Calculated properties

According to DFT (r2SCAN), Pt2GdCa (P4/mmm, tetragonal) has a convex hull distance ΔE_hull of 33 meV per atom, a cohesive energy per atom of 5.47 eV/atom, a DOS(EF) of 0.38 per eV per atom, a γ_band of 3.60 mJ/(mol K²), a density of 11.36 g/cc and a formation energy with SOC of -1.052 eV/atom.
At the DFT (r2SCAN) level, Ag2Mg2Sr (I4/mmm, tetragonal) shows a convex hull distance ΔE_hull of 8 meV per atom, a cohesive energy per atom of 2.41 eV/atom, a DOS(EF) of 0.55 per eV per atom, a γ_band of 6.45 mJ/(mol K²) and a density of 4.70 g/cc.